[experimental] DyAs (NaCl type, Fm-3m, 8 atoms per cell, 298 K): cell volume = 194.1 Å³